r2SCAN run on ScIn(AsO4)2 (space group P21/c) finished: cell volume V = 317.5 Å³, number of formula units Z = 2
r2SCAN+rVV10 run on triclinic C₃₀H₂₂Cl₂CuN₂O₁₂ (space group P-1) finished: cell volume V = 674.1 Å³, number of formula units Z = 1, volume per atom = 9.770 Å³
PBEsol run on orthorhombic Hg₃CdS₄ (space group Fmm2) finished: cell volume V (32 atoms) = 811.1 Å³
r2SCANh run on Pb6BiCuTi16O40 (space group P1) finished: cell volume V = 867.8 Å³, number of atoms in the cell = 64
PBE+D3(BJ) run on wurtzite cadmium sulfide finished: cell volume V = 101.9 Å³, number of atoms in the cell = 4, volume per atom = 25.47 Å³
PET-OMAD-S (machine-learned potential) run on monoclinic Al₄Ni₃ (space group C2/m) finished: cell volume V (Z = 2) = 197.8 Å³, volume per atom = 14.13 Å³
r2SCAN+D3(BJ) run on tetragonal rubidium azide (space group P4/mmm) finished: cell volume V (Z = 1) = 76.14 Å³
LDA run on rhombohedral Ti₂MgCaO₆ (space group R3) finished: cell volume V (hexagonal axes) = 320.1 Å³, number of atoms in the cell = 30, volume per atom = 10.67 Å³